DFT results

Compound; Symmetry; System; Method; Remark; Result
Ta2NiTeSe4; Cmcm, No. 63; -; r2SCAN+rVV10; -; "single-layer work function Φ 4.93 eV; out-of-plane distance between a layer's outermost nuclei 4.05 Å; basal spacing of the crystal 6.62 Å; shortest interatomic distance between layers 3.70 Å"
AgAsS; Pnma; electrons; HSE06 with spin–orbit coupling; -; "Seebeck coefficient at room temperature and a carrier concentration of 1e+18 cm⁻³ -464 uV/K; Seebeck coefficient at room temperature and a carrier concentration of 1e+19 cm⁻³ -272 uV/K; Seebeck coefficient at room temperature and a carrier concentration of 1e+20 cm⁻³ -123 uV/K; Seebeck coefficient at room temperature and a carrier concentration of 1e+21 cm⁻³ -31 uV/K"
PbSiC2; I-42d, No. 122; (100) surface; DFT (r2SCAN); may be polar; γ_surf 1.84 J/m^2
ZrPtAgIn; F-43m, No. 216; -; DFT (r2SCAN); -; "optical dielectric constant (real part, 633 nm) 3.7; Im(ε) at 633 nm 16"